First-principles data

Compound, Symmetry, System, Functional, Remark, Result
SrSi₇N₁₀, Pc, "vacant nitrogen site, Wyck. 2a, frac. coords. 0.63 0.13 0.3", DD-RSH-CAM, further charges may be stable, transition level (3+/+) above Ev 2.10 eV; transition level (3+/+) below Ec 4.23 eV; donor level (+/0) above Ev 3.69 eV; donor ionization energy (+/0) 2.65 eV; acceptor ionization energy (0/-) 3.96 eV; acceptor level (0/-) below Ec 2.37 eV
MgHg₂Zn₃Se₆, P3m1, -, r2SCAN+D3(BJ)-ATM, -, hole conductivity effective mass (directional harmonic mean) 0.293 m0
C₁₈H₃₆La₂O₁₈S₆, P-1, "(01-1) slab, terminated by H (out of CH₂) over H (out of H₂S), half a layer of H, HS (out of H₂S), O, CH (out of CH₂) and CO, from the bulk band edges", r2SCAN+rVV10, -, surface electron affinity χ 1.47 eV
Ba₂UO₂(PO₄)₂, P-1, negative charge carriers (e⁻), HSE06 with spin–orbit coupling, "The electrons are so heavy that they may hop rather than move in bands, which the calculation assumes", peak τ-scaled power factor σS²/τ at room temperature 0.19 ×10¹⁰ W/(m K² s); peak τ-scaled power factor σS²/τ at 600 K 0.11 ×10¹⁰ W/(m K² s); peak τ-scaled power factor σS²/τ at 900 K 0.077 ×10¹⁰ W/(m K² s)
ScZrGe₄, Amm2, -, r²SCAN, -, 3d-projected electron count per Sc site in the occupied bands 2.0; DOS-weighted average of E − EF over occupied Sc 3d states -2.07 eV; 4d-projected electron count per Zr site in the occupied bands 3.2; DOS-weighted average of E − EF over occupied Zr 4d states -2.46 eV; 4s-projected electron count per Ge site in the occupied bands 1.4; DOS-weighted average of E − EF over occupied Ge 4s states -8.58 eV
BaSn₂VF₈, P-1, -, r2SCAN+U, -, "maximum phonon frequency 504 cm^-1; ωLO,max at Γ 504 cm^-1; average phonon frequency 215 cm^-1; θD (from mean phonon frequency) 412 K; maximum phonon gap 0 cm^-1; zero-point energy 39.9 meV per atom"
CoGa₂Al, Cmcm, "(001) slab, terminated by Ga over CoAl", r²SCAN, -, surface energy σ 1.41 J/m2
Pd₆Tl₂B, P4/mmm, -, r²SCAN, -, incompressibility 143 GPa